First-principles data

crystal; space group; case; functional; remark; result
trigonal ordered Mg0.5Zn0.5Te; P3m1, trigonal; -; HSE; -; "calculated least direct gap 2.29 eV; calculated band gap with spin-orbit coupling 1.99 eV; calculated least direct gap with spin-orbit coupling 1.99 eV"
cubic Cd15 In1 Se16; Im-3m, cubic; -; B3LYP; -; energy of formation -0.6 eV per atom
cubic H6 Li2 Pt1; Fm-3m, cubic; Ca_{Li}, μ_i fixed by the host's decomposition phases; r2SCAN with HSE06 band edges; -; formation energy with Fermi level in mid gap -1.05 eV
monoclinic Ca2 Ir2 La3; C2/m, monoclinic; -; r²SCAN; -; "interband ε2 (0.5 eV) 71; interband ε2 (0.75 eV) 40; interband ε2 (1 eV) 30; interband ε2 (1.25 eV) 27; interband ε2 (1.5 eV) 24; interband ε2 (2 eV) 12"
orthorhombic Ag6 Au2 Bi1; Immm, orthorhombic; under 3 GPa pressure; MACE-MPA-0 (machine-learned potential); -; volume 19 Å³ per atom
Fr2Mn3Cl8; C2/m; -; r2SCAN+U+rVV10; -; "field gradient Vzz (Fr) -31.1 ×10²¹ V/m²; field gradient's asymmetry (Fr) 0.28"
orthorhombic As3 Mn3 O12 Sr1; Imma, orthorhombic; -; HSE; -; sizes of the largest moments within atomic spheres (Mn) 4.24 μB
Hf2RhAl3; R-3m; -; MACE-MPA-0 (machine-learned potential); -; lowest optical phonon at the zone centre (negative if imaginary) 78.38 cm⁻¹
hexagonal Mg1 Te2 Ti1; P6_3/mmc, hexagonal; -; r²SCAN; doubtful: the gap is so narrow that the bands may be crossed or inverted; calculated band gap 0.1 eV
monoclinic ordered BaTe0.5Se0.25S0.25; P2/m, monoclinic; mobile electrons; HSE06 with spin–orbit coupling; -; "Seebeck coefficient at 600 K (doping 1e+18 per cm³) -583 μV/K; Seebeck coefficient at 600 K (doping 1e+19 per cm³) -385 μV/K; Seebeck coefficient at 600 K (doping 1e+20 per cm³) -196 μV/K; Seebeck coefficient at 600 K (doping 1e+21 per cm³) -62 μV/K"
tetragonal Ba1 Na2 S7 U2; I4/mmm, tetragonal; -; r2SCAN+rVV10; -; "electron density of states mass 15 m_e; effective density of conduction states at 300 K 1.5e+21 per cm³; distance to the next conduction band of its spin 0.00 eV; hole density of states mass 31 m_e; effective density of valence states at 300 K 4.4e+21 per cm³; distance to the next valence band of its spin 0.00 eV"
HfFe5P3; P21/m; -; r²SCAN; -; "mean Bader charge (Hf) 1.79 e; mean Bader charge (Fe) 0.26 e; mean Bader charge (P) -1.04 e"
orthorhombic Ge1 Hf1; Pnma, orthorhombic; -; r²SCAN; -; "interband ε2 (0.5 eV) 76; interband ε2 (0.75 eV) 56; interband ε2 (1 eV) 36; interband ε2 (1.25 eV) 31; interband ε2 (1.5 eV) 26; interband ε2 (2 eV) 19"
orthorhombic Hf3 Zn5; Cmcm, orthorhombic; -; r2SCAN+rVV10; -; net moment 0.0 μB per atom
orthorhombic Ag1 Ba1 Lu1 Te3; Cmcm, orthorhombic; -; r2SCAN+rVV10; -; volume 31 Å³ per atom
monoclinic Ag1 Bi1 Se3 Sr1; P2_1/m, monoclinic; -; r2SCAN and r2SCAN+rVV10; -; "electronic permittivity 8.84; ionic permittivity 23.3; refractive index 2.97; birefringence 0.386; reflectance below the gap 0.247; electronic polarisability 27.9 Å³ per formula unit"